Simulation summary

Cs4I3Cl (P4/mmm)
functional: r2SCAN+rVV10
unit cell volume: 351.1 Å³
number of atoms in the cell: 8

tetragonal FeSi₂
functional: OFR2
unit cell volume: 36.69 Å³
number of formula units Z: 1
volume per atom: 12.23 Å³

YInGa2N4 (I-4)
functional: PET-MAD-S 1.6 (machine-learned potential)
unit cell volume (Z = 2): 221.7 Å³

rhombohedral Na1 O4 U1 (R3̄m)
functional: PBEsol
unit cell volume (hexagonal axes, 18 atoms): 239.2 Å³